Task: estimate the r2SCAN result for BaCu2 in P6/mmm, No. 191.
Answer: hyperbolic window width 0.00 eV and average interband ε₂ between 800 and 2500 nm 23

Q: What does HSE06 give for CsRbSnI4 in I4mm?
A: The calculated smallest direct gap is 1.17 eV, the calculated electronic band gap E_g with SOC included is 0.94 eV and the calculated smallest direct gap including spin–orbit coupling (SOC) is 0.94 eV.

Q: What does r2SCAN give for CoRu7 in P-6m2, No. 187 (evaluated at temperature T = 300 K) (remark: metallic, and in good metals electrons carry most of the heat; the lattice part leaves out scattering by electrons, so may be too high)?
A: The lattice thermal conductivity κ_L in the a direction is 17 W/m·K, the κ_L along b is 17 W/m·K and the phonon thermal conductivity parallel to c is 25 W/m·K.

Task: estimate the r²SCAN+rVV10 result for Fm-3m PrH2(111) on Fm-3m Ar(111).
Answer: minimum interfacial distance 3.26 Å and interface dipole barrier 0.30 eV

Task: estimate the r2SCAN result for B6K in Pm-3m, No. 221.
Answer: T_lum (film thickness 10 nm) 96 % and average interband ε₂ between 800 and 2500 nm 7.7

Q: What does HSE06 give for Mo2Nb5Ti5 in C2/m, No. 12?
A: The density of states N(E) averaged over approximately E_F ± 0.4 eV is 1.037 states/eV per atom.

Task: estimate the r²SCAN+SOC result for negative charge carriers (e⁻) in F6MgSnZn in P312, No. 149.
Answer: thermopower S with 1e+18 carriers/cm³ at 600 K -532 uV/K, thermopower S with 1e+19 carriers/cm³ at 600 K -336 uV/K, thermopower S with 1e+20 carriers/cm³ at 600 K -160 uV/K and thermopower S with 1e+21 carriers/cm³ at 600 K -92 uV/K

Q: What does r2SCAN give for Eu2RhH7 in C2/c?
A: The number of 1s electrons per hydrogen atom in filled states is 1.1 and the occupied H 1s band centre relative to E_F is -5.06 eV.

Task: estimate the r²SCAN+rVV10 result for CuTa2W2 in I4/mmm, No. 139.
Answer: average volume per atom 15.8 Å3/atom

Q: What does r2SCAN give for Br2In2O5Ra3 in I4/mmm, No. 139?
A: The average volume per atom is 21.0 Å3/atom.

Task: estimate the r²SCAN+rVV10 result for HfSSe in P3m1, No. 156.
Answer: max. phonon frequency 316 cm-1, ω_LO,max at Γ 316 cm-1, average phonon frequency 177 cm-1, Debye temperature from the mean lattice vibrational frequency 339 K, largest frequency gap in the phonon band structure 0 cm-1 and zero-point energy 32.9 meV atom⁻¹

Q: What does PET-OMat-S+D3(BJ) (machine-learned potential) give for Br2Cl2NaTl in Cm, No. 8?
A: The formation energy is -1.23 eV atom⁻¹.